Computed values

With r2SCAN, we obtain for ZrMnPt2 (Fm-3m) a conventional cell volume of 272.6 Å³ and a number of formula units Z of 4.

With r2SCAN, we obtain for Na4Sc3InS8 (R-3m) a conventional cell volume (hexagonal axes, Z = 3) of 977.3 Å³.

With LDA, we obtain for LaIr2Ga2 (P4/nmm) a conventional cell volume (10 atoms) of 181.2 Å³.

Calculations on La2AsTe (R-3m) with PBE yield a conventional cell volume (hexagonal axes, 12 atoms) of 382.1 Å³.

With MACE-MPA-0 (machine-learned potential), we obtain for Sr4PbTe3Se2 (Cm) a conventional cell volume (20 atoms) of 696.9 Å³ and a volume per atom of 34.84 Å³.

Calculations on SrCaSn (F-43m) with PBEsol0 yield a conventional cell volume of 459.2 Å³ and a number of formula units Z of 4.

With r2SCAN, we obtain for CaAg4MgO4 (C222_1) a conventional cell volume of 629.2 Å³, a number of atoms in the cell of 40 and a volume per atom of 15.73 Å³.

Calculations on SrAuSi (P6_3/mmc) with PBEsol yield a conventional cell volume of 143.9 Å³ and a number of formula units Z of 2.

Calculations on LaFeNi4 (P-6m2) with CHGNet 0.3.0 (machine-learned potential) yield a conventional cell volume (6 atoms) of 87.23 Å³ and a volume per atom of 14.54 Å³.

With PBE, we obtain for KNaCl2 (P-3m1) a conventional cell volume of 109.9 Å³, a number of formula units Z of 1 and a volume per atom of 27.48 Å³.

With PBE+D3(BJ), we obtain for Hf5S6Se2Te2 (Cm) a conventional cell volume of 719.2 Å³ and a number of formula units Z of 2.

With r2SCAN, we obtain for NiIrSi2 (Pmn2_1) a conventional cell volume (Z = 2) of 105.9 Å³.